With r²SCAN+rVV10, we obtain for iridium(001)/antimony trioxide (100) (remark: this method failed a lab check: a work of adhesion's change between two substrates) an interfacial work of separation of 1.22 J/m^2, a W_adh (upper limit 2 × metal surface energy) of 1.22 J/m^2 and a contact angle of 131 degrees.

With r²SCAN+rVV10, we obtain for a film of zirconium carbide (100) [Fm-3m] on potassium antimonide (0001) [P6_3/mmc] (remark: this method failed a lab check: work of separation) an interfacial work of separation of 0.40 J/m^2.

With r²SCAN+rVV10, we obtain for tantalum(110)/Ca-ended calcium stannate (010) (remark: this method failed its lab check) an interfacial work of separation of 1.63 J/m^2, a W_adh (upper limit 2 × metal surface energy) of 1.63 J/m^2 and a contact angle of 115 degrees.

Calculations on P4mm PbTiO3(100) on P4/nmm BiOI(001) with r²SCAN+rVV10 yield an interfacial work of separation of 0.406 J/m^2, a smallest cross-interface atomic separation of 3.16 Å and an interface dipole (ID) of 0.838 eV.

With r²SCAN+rVV10, we obtain for a film of gallium nitride (11-20) [P6_3mc] on zinc germanium nitride (010) [Pna2_1], coincidence cell 2 an interfacial work of separation of 4.18 J/m^2, a smallest cross-interface atomic separation of 1.89 Å and an interface dipole (ID) of -0.193 eV.

With r²SCAN+rVV10, we obtain for a film of iron(110) [Im-3m] on Pt3Ge2(100) [Pnma] an interfacial work of separation of 3.87 J/m^2, a smallest cross-interface atomic separation of 2.42 Å and a Φ(Fe) − Φ(Pt3Ge2) of -0.05 eV.

Calculations on a film of ruthenium diselenide (100) [Pa-3] on strontium sulfide (100) [Fm-3m] with r²SCAN+rVV10 yield an interfacial work of separation of 0.714 J/m^2, a smallest cross-interface atomic separation of 3.02 Å and an interface dipole (ID) of 1.13 eV.

Calculations on a film of ditungsten boride (211) [I4/mcm] on ruthenium(10-10) [P6_3/mmc], coincidence cell 2 with r²SCAN+rVV10 yield an interfacial work of separation of 5.98 J/m^2, a smallest cross-interface atomic separation of 2.11 Å and a Φ(W2B) − Φ(Ru) of -0.0590 eV.

Calculations on a film of niobium(110) [Im-3m] on Pd7Se2(001) [P2_1/c] with r²SCAN+rVV10 yield an interfacial work of separation of 4.07 J/m^2, a smallest cross-interface atomic separation of 2.56 Å and a Φ(Nb) − Φ(Pd7Se2) of -0.23 eV.

Calculations on a film of molybdenum disulfide (0001) [P6_3/mmc] on barium iodide (100) [Pnma] with r²SCAN+rVV10 yield an interfacial work of separation of 0.198 J/m^2, a smallest cross-interface atomic separation of 3.56 Å and an interface dipole (ID) of -0.0657 eV.

With r²SCAN+rVV10, we obtain for P-3m1 Sb2Te(0001) on Pm-3m Sr3BiN(100), fit 2 (remark: this method failed a lab check: work of separation) an interfacial work of separation of 0.868 J/m^2.

Calculations on Pmmn CuTe(001) on Fm-3m HfN(100) with r²SCAN+rVV10 yield an interfacial work of separation of 1.43 J/m^2, a smallest cross-interface atomic separation of 2.99 Å and a Φ(CuTe) − Φ(HfN) of 2.49 eV.